First-principles data

Compound; Symmetry; System; Method; Remark; Result
TiPt2S3Se3; P3m1; -4.5% biaxial strain parallel to (0001); rVV10; without LO-TO splitting; top optical phonon 346 cm-1
Y2NiIr; Amm2; -; r²SCAN; -; "permittivity at 633 nm (ε1) -1.6; permittivity at 633 nm (ε2) 26"
MgPdAuIn; F-43m; -; r²SCAN; -; "states at the Fermi level per eV per atom of its element (Pd 4d) 0.19; states at the Fermi level per eV per atom of its element (Au 5d) 0.067; states at the Fermi level per eV per atom of its element (In 5s) 0.093; states at the Fermi level per eV per atom of its element (In 5p) 0.46"
Ba3Pt2Ga2; Immm; -; r²SCAN; -; states at Fermi level with spin-orbit coupling 0.58 per eV per atom
ordered Mg0.125Cd0.875O; Cm; -; HSE06; -; computed band gap 1.4 eV
WRuNi2; I4/mmm; -; r²SCAN; -; phonon-limited resistivity at 300 K 38 μΩ cm
YbVO4 (ytterbium orthovanadate); I41/amd; (100) facet, O termination above YbVO2; r²SCAN; -; outer atoms move out from slab middle (O) -0.06 Å
Ti2NbMo3; Cmmm; -; r²SCAN; -; "absorption of a small sphere in water (400 to 700 nm) 13 μm²/μm³; absorption of a small sphere in water (700 to 1350 nm) 3.8 μm²/μm³"
Sr2CoRu3Si4; P-4m2; -; r²SCAN; -; "field gradient Vzz (Sr) -7.85 ×10²¹ V/m²; field gradient's asymmetry (Sr) 0.01; quadrupole coupling size (Sr) 57.9 MHz; highest NQR line (Sr) 9.65 MHz; field gradient Vzz (Co) -3.38 ×10²¹ V/m²; field gradient's asymmetry (Co) 0.00"
TaSe2H; R3m; two-dimensional crystal, number of layers: 3; r²SCAN+D3(BJ); -; cleavage energy 0.4 J/m2
Li6CaAmO6; P-31c; -; r²SCAN; -; net moment 0.4 μB/atom
In2Se5; I4/m; (110) facet, a half-occupied layer of Se termination above Se and In2Se2, from the bulk band edges; HSE06; -; surface electron affinity 4.2 eV
Sr2TiO3F2; P4/nmm; (100) facet, 9.4 Å slab; HSE06; -; computed smallest direct gap 4.750 eV
Li3MoO4; P-1; temperature: 300; Boltzmann equation in r²SCAN; -; "mean lattice thermal conductivity in r2SCAN at 300 K 4.31 W/(m K); lattice thermal conductivity in its worst direction at 300 K by the Boltzmann equation in r2SCAN 3.64 W/(m K); ratio of the best direction's lattice thermal conductivity to the worst's at 300 K by the Boltzmann equation in r2SCAN 1.43; mean width of the phonons, as a share of their frequency, at 300 K by the Boltzmann equation in r2SCAN 4.14 %; share of the lattice thermal conductivity that is tunnelling between modes at 300 K by the Boltzmann equation in r2SCAN 15.05 %"
Y3Pt7Ag2; R-3m; -; r²SCAN; -; computed band gap with spin-orbit coupling 0.00 eV
Li3PS4 (lithium thiophosphate); Pmn21; temperature: 300 K; r²SCAN; -; "lattice thermal conductivity 4.6 W/(m K); isotopically pure lattice thermal conductivity 4.6 W/(m K); lattice thermal conductivity in 100 nm grains 2.9 W/(m K); lattice thermal diffusivity 2.6 mm²/s; isochoric heat capacity 1.75 MJ/(m³ K); heat capacity weighted anharmonic linewidth percent of frequency 2.0"